Formula & Space group & Functional & Self-consistent r2SCAN magnetocrystalline anisotropy constant K [MJ/m³] & Magnetocrystalline anisotropy energy (MAE) per magnetic atom from self-consistent r²SCAN calculations [meV] \\
\hline
Fe-Ni-Pd-Pt compound FeNiPdPt & P4$_{2}$/mmc, no. 131 & r²SCAN with spin-orbit coupling, self-consistent & -1.25 & -0.210 \\
FeBrF$_{2}$ & P4/nmm, no. 129 & r²SCAN with spin-orbit coupling, self-consistent & -5.35 & -2.701 \\